| formula | space group | functional | remark | energy relative to the composition-weighted average of SrCaGe and SrCaSi in their P4/nmm forms [meV/atom] |
|---|---|---|---|---|
| ordered SrCaSi$_{0.25}$Ge$_{0.75}$ | I4mm, #107 | HSE03 | doubtful: it includes the strain energy of another functional's geometry | 0.016 |